Formula	Space group	System	Theory	Result
MnMoAl	P4/nmm	-	PBEsol	elastic constant C33 271.6 GPa; elastic constant C44 105.7 GPa; Poisson's ratio (Hill average) 0.294; longitudinal speed of sound in a polycrystal 6.657 km/s; transverse speed of sound in a polycrystal 3.595 km/s; elastic Debye temperature 504.1 K
GdNi	Cmcm	-	r2SCAN	quadrupole coupling size (Ni) 10.9 MHz; highest NQR line (Ni) 6.03 MHz
Ta2NbMo3	R-3m	-	HISS	calculated band gap 0.00 eV
Sr2ZnN2	I4/mmm	zinc-on-strontium antisite, under the most favorable growth conditions for the defect	r2SCAN with HSE06 band edges	formation energy with Fermi level in mid gap 2.39 eV
ZrCo3Al2	P4/mmm	-	r2SCAN	quadrupole coupling size (Al) 1.90 MHz; highest NQR line (Al) 0.565 MHz
zinc-blende GaN	-	-	a model fitted to full electron-phonon transport (PBEsol, on bands fitted to HSE06's, with spin-orbit coupling)	best power factor with holes, as a mean over directions, by a model fitted to full matrix elements 58 μW/(cm K²)
Mg2InSbN4	Pmn21	In vacancy, in equilibrium with the phases into which the crystal would decompose	r2SCAN with HSE06 band edges	formation energy with Fermi level at valence band top (charge +3) 2.33 eV; formation energy with Fermi level at valence band top (charge +2) 2.62 eV; formation energy with Fermi level at valence band top (charge +1) 3.40 eV; formation energy with Fermi level at valence band top (charge -1) 6.61 eV; formation energy with Fermi level at valence band top (charge -2) 9.64 eV; formation energy with Fermi level at valence band top (charge -3) 11.95 eV
SnTaTe2	P-6m2	-	r2SCAN+rVV10	states at the Fermi level 0.54 per eV per atom
Sr(OH)I	Pnma	conduction electrons	r2SCAN with spin–orbit coupling	Seebeck coefficient at 300 K (doping 1e+18 per cm³) -348 μV/K; Seebeck coefficient at 300 K (doping 1e+19 per cm³) -164 μV/K; Seebeck coefficient at 300 K (doping 1e+20 per cm³) -46 μV/K
CaTe2	Pa-3	Te vacancy	HSE06	transition level above valence band (+2/0) 0.25 eV; transition level below conduction band (+2/0) 2.34 eV
HfTiTe3	P21/m	-	r2SCAN+rVV10	mean Bader charge (Hf) 1.64 e; mean Bader charge (Ti) 1.37 e; mean Bader charge (Te) -1.00 e
LaRuGeSi	P21/m	-	r2SCAN	nearest neighbours (Ru–Si) 2.38 Å; nearest neighbours (Ru–Ge) 2.49 Å; nearest neighbours (La–Si) 3.05 Å
GeV2S4	P-3m1	-	r2SCAN	bulk modulus 69 GPa
junction between SiSn (Sn content 6.25%) and SiGe (Ge content 40.625%), coherently strained to (001)-oriented Si	-	-	HSE06 with spin–orbit coupling	electron barrier from the first layer into the second 0.159 eV; hole barrier from the first layer into the second -0.174 eV; calculated first layer's gap 0.846 eV; calculated second layer's gap 0.831 eV
RhPdCuZn	F-43m	-	r2SCAN	electrons per atom (filled shells, Rh 4d) 8.7; band centre from the Fermi level (filled shells, Rh 4d) -1.83 eV; electrons per atom (filled shells, Pd 4d) 9.5; band centre from the Fermi level (filled shells, Pd 4d) -2.82 eV; electrons per atom (filled shells, Cu 3d) 9.7; band centre from the Fermi level (filled shells, Cu 3d) -2.24 eV
BiSb3Te6	R3m	conduction electrons	HSE06 with spin–orbit coupling	Seebeck coefficient at 600 K (doping 1e+18 per cm³) 62 μV/K; Seebeck coefficient at 600 K (doping 1e+19 per cm³) -68 μV/K; Seebeck coefficient at 600 K (doping 1e+20 per cm³) -89 μV/K